| crystal | space group | theory | mean Bader basin volume (Sr) [Å³] | mean Bader basin volume (Sc) [Å³] | mean Bader basin volume (As) [Å³] |
|---|---|---|---|---|---|
| Sr₃ScAs₃ | Pnma, no. 62 | r2SCAN+rVV10 | 20.8 | 12.9 | 43.7 |